nickel germanide (Ni₉Ge) (Pmmm)
functional: r²SCAN
remark: the magnetic order is undecided
magnetic moment: 5.54 μB per formula unit

barium iron tantalum oxide (Ba₄FeTaO₈) (Cmmm)
functional: r2SCAN+U
magnetic moment: 0.00 μB per formula unit